First-principles data

MgZr3Ti2 in P4/mmm was studied in r2SCAN, where its bare Drude plasma energy equals 3.65 eV, its minimum unscreened plasma energy over polarizations equals 2.74 eV, its lowest plasmon energy ħω_pl equals 16.07 eV, its Q_LSP (−ε′/ε″) at 633 nm equals 0.20, its solar absorptance αs (opaque) equals 37 % and its T_lum (film thickness 10 nm) equals 19 %. La5Ag5Zn2 in C2/m was studied in r2SCAN, where its bare Drude plasma energy equals 2.55 eV, its minimum unscreened plasma energy over polarizations equals 1.98 eV, its lowest plasmon energy ħω_pl equals 11.18 eV, its Q_LSP (−ε′/ε″) at 633 nm equals 0.89, its solar absorptance αs (opaque) equals 35 % and its T_lum (film thickness 10 nm) equals 39 %. Within r2SCAN, Cu6 Pt1 Zn1 in No. 123 is found to have a bare Drude plasma energy of 6.16 eV, a minimum unscreened plasma energy over polarizations of 6.03 eV, a Q_LSP (−ε′/ε″) at 633 nm of 1.0, a solar absorptance αs (opaque) of 25 %, a T_lum (film thickness 10 nm) of 32 % and a width of the energy range where the principal components of Re ε differ in sign of 0.00 eV. Al2 Hf1 Ni4 Ti1 in No. 187 was studied in r2SCAN, where its bare Drude plasma energy equals 4.15 eV, its minimum unscreened plasma energy over polarizations equals 3.46 eV, its lowest plasmon energy ħω_pl equals 15.39 eV, its solar absorptance αs (opaque) equals 47 %, its T_lum (film thickness 10 nm) equals 20 % and its width of the energy range where the principal components of Re ε differ in sign equals 0.00 eV. Within r2SCAN, As1 Co1 In1 in No. 31 is found to have a bare Drude plasma energy of 3.03 eV, a minimum unscreened plasma energy over polarizations of 1.68 eV, a lowest plasmon energy ħω_pl of 14.68 eV, a solar absorptance αs (opaque) of 46 %, a T_lum (film thickness 10 nm) of 18 % and a width of the energy range where the principal components of Re ε differ in sign of 0.22 eV. Au1 Ru1 Ta2 in No. 139 was studied in r2SCAN, where its bare Drude plasma energy equals 6.12 eV, its minimum unscreened plasma energy over polarizations equals 5.81 eV, its lowest plasmon energy ħω_pl equals 14.49 eV, its solar absorptance αs (opaque) equals 38 %, its T_lum (film thickness 10 nm) equals 14 % and its width of the energy range where the principal components of Re ε differ in sign equals 0.00 eV. Within r2SCAN+rVV10, Se2 Sn1 Zr1 in No. 166 is found to have a bare Drude plasma energy of 4.90 eV, a minimum unscreened plasma energy over polarizations of 3.80 eV, a lowest plasmon energy ħω_pl of 17.80 eV, a solar absorptance αs (opaque) of 48 % and a width of the energy range where the principal components of Re ε differ in sign of 0.00 eV. Ga1 Mn2 V1 in No. 123 was studied in r2SCAN, where its bare Drude plasma energy equals 3.77 eV, its minimum unscreened plasma energy over polarizations equals 3.53 eV, its lowest plasmon energy ħω_pl equals 15.87 eV, its solar absorptance αs (opaque) equals 48 %, its T_lum (film thickness 10 nm) equals 23 % and its width of the energy range where the principal components of Re ε differ in sign equals 0.00 eV. Cd2 La1 Mg1 in No. 225 was studied in r2SCAN, where its bare Drude plasma energy equals 4.81 eV, its lowest plasmon energy ħω_pl equals 9.74 eV, its interband threshold energy Eib equals 0.33 eV, its Q_LSP (−ε′/ε″) at 633 nm equals 0.45, its solar absorptance αs (opaque) equals 39 % and its T_lum (film thickness 10 nm) equals 26 %. Within r2SCAN, Fe1 Pt1 Ti2 in No. 123 is found to have a bare Drude plasma energy of 4.55 eV, a minimum unscreened plasma energy over polarizations of 2.00 eV, a lowest plasmon energy ħω_pl of 13.58 eV, a Q_LSP (−ε′/ε″) at 633 nm of 0.05, a solar absorptance αs (opaque) of 40 % and a T_lum (film thickness 10 nm) of 27 %. Hf1 N1 Zr1 in No. 156 was studied in r2SCAN, where its bare Drude plasma energy equals 3.92 eV, its minimum unscreened plasma energy over polarizations equals 3.83 eV, its lowest plasmon energy ħω_pl equals 16.36 eV, its solar absorptance αs (opaque) equals 51 %, its T_lum (film thickness 10 nm) equals 30 % and its width of the energy range where the principal components of Re ε differ in sign equals 0.00 eV. Pd2 Sb2 Sr1 in No. 11 was studied in r2SCAN, where its bare Drude plasma energy equals 4.01 eV, its minimum unscreened plasma energy over polarizations equals 2.41 eV, its lowest plasmon energy ħω_pl equals 13.37 eV, its Q_LSP (−ε′/ε″) at 633 nm equals 0.83, its solar absorptance αs (opaque) equals 39 % and its T_lum (film thickness 10 nm) equals 56 %. Ru2 Sn3 Sr1 in No. 63 was studied in r2SCAN, where its bare Drude plasma energy equals 3.56 eV, its minimum unscreened plasma energy over polarizations equals 3.18 eV, its lowest plasmon energy ħω_pl equals 14.46 eV, its Q_LSP (−ε′/ε″) at 633 nm equals 0.01, its solar absorptance αs (opaque) equals 49 % and its T_lum (film thickness 10 nm) equals 40 %. Al1 Ga1 Mn2 in No. 47 was studied in r2SCAN, where its bare Drude plasma energy equals 3.59 eV, its minimum unscreened plasma energy over polarizations equals 2.75 eV, its lowest plasmon energy ħω_pl equals 16.80 eV, its solar absorptance αs (opaque) equals 45 %, its T_lum (film thickness 10 nm) equals 28 % and its width of the energy range where the principal components of Re ε differ in sign equals 0.00 eV. Within r2SCAN, Cr2 Mn1 Ru1 in No. 99 is found to have a bare Drude plasma energy of 2.25 eV, a minimum unscreened plasma energy over polarizations of 1.88 eV, a lowest plasmon energy ħω_pl of 19.51 eV, a solar absorptance αs (opaque) of 43 %, a T_lum (film thickness 10 nm) of 13 % and a width of the energy range where the principal components of Re ε differ in sign of 0.00 eV. Pd2 Si4 Sr3 in No. 12 was studied in r2SCAN, where its bare Drude plasma energy equals 3.75 eV, its minimum unscreened plasma energy over polarizations equals 1.01 eV, its lowest plasmon energy ħω_pl equals 12.92 eV, its Q_LSP (−ε′/ε″) at 633 nm equals 0.04 and its solar absorptance αs (opaque) equals 51 %. Al1 Cu1 in No. 198 was studied in r2SCAN, where its bare Drude plasma energy equals 4.59 eV, its lowest plasmon energy ħω_pl equals 17.02 eV, its Q_LSP (−ε′/ε″) at 633 nm equals 0.47, its solar absorptance αs (opaque) equals 27 %, its T_lum (film thickness 10 nm) equals 9 % and its interband ε2 averaged over 800–2500 nm equals 58. Al1 Ca2 Pt1 in No. 160 was studied in r2SCAN+rVV10, where its bare Drude plasma energy equals 4.37 eV, its minimum unscreened plasma energy over polarizations equals 4.10 eV, its lowest plasmon energy ħω_pl equals 9.48 eV, its Q_LSP (−ε′/ε″) at 633 nm equals 0.90, its solar absorptance αs (opaque) equals 32 % and its T_lum (film thickness 10 nm) equals 51 %. Hf2WAl in P4/mmm was studied in r2SCAN, where its bare Drude plasma energy equals 4.30 eV, its minimum unscreened plasma energy over polarizations equals 3.45 eV, its lowest plasmon energy ħω_pl equals 19.32 eV, its solar absorptance αs (opaque) equals 48 %, its T_lum (film thickness 10 nm) equals 21 % and its width of the energy range where the principal components of Re ε differ in sign equals 0.00 eV. F1 Ga2 La6 N1 in No. 225 was studied in r2SCAN+rVV10, where its bare Drude plasma energy equals 3.39 eV, its lowest plasmon energy ħω_pl equals 8.46 eV, its Q_LSP (−ε′/ε″) at 633 nm equals 0.48, its solar absorptance αs (opaque) equals 40 %, its T_lum (film thickness 10 nm) equals 26 % and its interband ε2 averaged over 800–2500 nm equals 30. C1 La5 O4 in No. 71 was studied in r2SCAN, where its bare Drude plasma energy equals 4.76 eV, its minimum unscreened plasma energy over polarizations equals 4.20 eV, its lowest plasmon energy ħω_pl equals 12.88 eV, its Q_LSP (−ε′/ε″) at 633 nm equals 0.60, its solar absorptance αs (opaque) equals 44 % and its T_lum (film thickness 10 nm) equals 71 %. Within r2SCAN+rVV10, La8Ge3SbTe4 in R-3m is found to have a bare Drude plasma energy of 2.35 eV, a lowest plasmon energy ħω_pl of 0.60 eV, a spectral width of the transmission window above the plasmon of 0.06 eV, a solar absorptance αs (opaque) of 65 %, a T_lum (film thickness 10 nm) of 45 % and a width of the energy range where the principal components of Re ε differ in sign of 0.00 eV. Within r2SCAN+rVV10, CaCoSi in P4/nmm is found to have a bare Drude plasma energy of 3.86 eV, a minimum unscreened plasma energy over polarizations of 3.59 eV, a lowest plasmon energy ħω_pl of 7.92 eV, a Q_LSP (−ε′/ε″) at 633 nm of 0.31, a solar absorptance αs (opaque) of 49 % and a T_lum (film thickness 10 nm) of 42 %. Within r2SCAN, In1 Pd3 Sb2 in No. 11 is found to have a bare Drude plasma energy of 4.48 eV, a minimum unscreened plasma energy over polarizations of 3.46 eV, a lowest plasmon energy ħω_pl of 14.13 eV, a Q_LSP (−ε′/ε″) at 633 nm of 0.34, a solar absorptance αs (opaque) of 36 % and a T_lum (film thickness 10 nm) of 22 %. Al4 Ir1 Sr1 in No. 51 was studied in r2SCAN, where its bare Drude plasma energy equals 3.91 eV, its minimum unscreened plasma energy over polarizations equals 3.17 eV, its lowest plasmon energy ħω_pl equals 14.65 eV, its solar absorptance αs (opaque) equals 49 %, its T_lum (film thickness 10 nm) equals 18 % and its width of the energy range where the principal components of Re ε differ in sign equals 0.00 eV. Ag1 Al3 Sr2 Zn4 in No. 115 was studied in r2SCAN, where its bare Drude plasma energy equals 5.18 eV, its minimum unscreened plasma energy over polarizations equals 4.61 eV, its lowest plasmon energy ħω_pl equals 11.63 eV, its Q_LSP (−ε′/ε″) at 633 nm equals 0.53, its solar absorptance αs (opaque) equals 33 % and its T_lum (film thickness 10 nm) equals 27 %. Within r2SCAN, Mg2 Pt1 Sr1 Zn1 in No. 107 is found to have a bare Drude plasma energy of 5.14 eV, a lowest plasmon energy ħω_pl of 10.13 eV, a Q_LSP (−ε′/ε″) at 633 nm of 0.90, a solar absorptance αs (opaque) of 28 %, a T_lum (film thickness 10 nm) of 38 % and a width of the energy range where the principal components of Re ε differ in sign of 0.00 eV. C1 P1 Zr3 in No. 63 was studied in r2SCAN, where its bare Drude plasma energy equals 3.17 eV, its minimum unscreened plasma energy over polarizations equals 2.66 eV, its lowest plasmon energy ħω_pl equals 19.01 eV, its solar absorptance αs (opaque) equals 48 %, its T_lum (film thickness 10 nm) equals 28 % and its width of the energy range where the principal components of Re ε differ in sign equals 0.00 eV. Within r2SCAN, Lu2 S6 Sc3 in No. 12 is found to have a bare Drude plasma energy of 4.32 eV, a minimum unscreened plasma energy over polarizations of 3.95 eV, a lowest plasmon energy ħω_pl of 19.37 eV, a Q_LSP (−ε′/ε″) at 633 nm of 0.13, a solar absorptance αs (opaque) of 53 % and a T_lum (film thickness 10 nm) of 84 %. Ag4 In2 Mg3 Zn2 in No. 164 was studied in r2SCAN, where its bare Drude plasma energy equals 6.36 eV, its minimum unscreened plasma energy over polarizations equals 5.89 eV, its lowest plasmon energy ħω_pl equals 10.49 eV, its Q_LSP (−ε′/ε″) at 633 nm equals 0.48, its solar absorptance αs (opaque) equals 27 % and its T_lum (film thickness 10 nm) equals 15 %. Within r2SCAN, SrGa3 in P63/mmc is found to have a bare Drude plasma energy of 5.09 eV, a minimum unscreened plasma energy over polarizations of 3.68 eV, a lowest plasmon energy ħω_pl of 12.23 eV, a Q_LSP (−ε′/ε″) at 633 nm of 0.17 and a solar absorptance αs (opaque) of 38 %. Fe1 Ge1 Rh4 Zn2 in No. 123 was studied in r2SCAN, where its bare Drude plasma energy equals 4.18 eV, its minimum unscreened plasma energy over polarizations equals 3.96 eV, its lowest plasmon energy ħω_pl equals 19.26 eV, its solar absorptance αs (opaque) equals 45 %, its T_lum (film thickness 10 nm) equals 19 % and its width of the energy range where the principal components of Re ε differ in sign equals 0.00 eV.